DFT-HSE06 predicts that LuSeF (Pnma) has a theoretical direct gap Eg^dir of 4.25 eV and a theoretical electronic band gap Eg with SOC included of 3.85 eV. DFT-HSE06 gives Ba2MnO4 (I4/mmm) a theoretical direct gap Eg^dir of 1.88 eV. GW (G₀W₀@r2SCAN) gives nickelous sulfate (Cmcm) a theoretical direct gap Eg^dir of 6.01 eV, a theoretical electronic band gap Eg with SOC included of 5.97 eV, a Z_VBM of 0.73 and a renormalisation factor Z at the conduction-band minimum of 0.69. DFT-HSE06 predicts that Lu₅KS₈ (C2/m) has a theoretical direct gap Eg^dir of 3.08 eV and a theoretical electronic band gap Eg with SOC included of 2.93 eV.